First-principles data

TaAgCo₄ in F4̄3m, #216 by PET-OMat-S (machine-learned potential) → formation energy from the elements -0.01 eV atom⁻¹
Si₃C₂S₂ in P4₂/nmc, #137 by r2SCAN+D4 → formation energy from the elements -0.42 eV atom⁻¹
C16H13BrN2O5Pd in P-1 by r2SCAN+rVV10 → formation energy from the elements -0.22 eV atom⁻¹
BaPt2Sn in Pmmn by r2SCAN → formation energy from the elements -0.82 eV atom⁻¹
BaCaMgBi₂ in Cmc2₁, #36 by r2SCAN+rVV10 → formation energy from the elements -1.01 eV atom⁻¹
BaHfP2 in R-3m by PBEsol → formation energy from the elements -1.15 eV atom⁻¹
Y4RuGe8 in Pmm2 by r2SCAN → formation energy from the elements -0.63 eV atom⁻¹
YMnB₂ in Pnma, #62 by PBEsol → formation energy from the elements -0.49 eV atom⁻¹
FrLuCuS3 in Cmcm by r2SCAN+rVV10 → formation energy from the elements -1.47 eV atom⁻¹
ZnAl₂HfO₆ in R3, #146 by RPA@r2SCAN → formation energy from the elements -3.09 eV atom⁻¹
CuCo in Pmma, #51 by LDA (remark: doubtful: it includes the strain energy of another functional's geometry) → formation energy from the elements 0.18 eV atom⁻¹
Pb3ZnS4 in P-43m by WC (remark: doubtful: it includes the strain energy of another functional's geometry) → formation energy from the elements -0.35 eV atom⁻¹
FrTl2In in P21/m by r2SCAN → formation energy from the elements -0.13 eV atom⁻¹
MnFe₃C₄ in Pmm2, #25 by LDA → formation energy from the elements 0.44 eV atom⁻¹
TaNiGe in Pnma, #62 by r2SCAN → formation energy from the elements -0.45 eV atom⁻¹
ZnV₃O₇ in Pnma, #62 by r2SCAN+U → formation energy from the elements -2.29 eV atom⁻¹
AgCr4NiTe8 in F-43m by PBEsol → formation energy from the elements -0.13 eV atom⁻¹
Mg₃Ru in P6₃/mmc, #194 by LDA → formation energy from the elements 0.05 eV atom⁻¹
Na2Ga2SiS6 in Fdd2 by r2SCAN → formation energy from the elements -1.07 eV atom⁻¹
C₂₀H₁₉N in P1̄, #2 by r2SCAN+rVV10 → formation energy from the elements -0.03 eV atom⁻¹
Fr₂AgInF₆ in Fm3̄m, #225 by r2SCAN → formation energy from the elements -2.60 eV atom⁻¹
LiBaAlV2Si3O12 in P21 by r2SCAN+U → formation energy from the elements -3.00 eV atom⁻¹
CuSnP in P6̄m2, #187 by r2SCAN → formation energy from the elements 0.08 eV atom⁻¹
KMnIrAs2 in I-4m2 by r2SCAN → formation energy from the elements -0.52 eV atom⁻¹